crystal, space group, theory, result
B1 Li2 O4 Sc1, "I-4, No. 82", optPBE-vdW, conventional cell volume 158.9 Å³; number of formula units Z 2
Ti-Fe-Co-Ga compound TiFeCoGa, "F-43m, No. 216", AM05, volume of the unit cell 187.3 Å³; number of atoms in the cell 16; volume per atom 11.71 Å³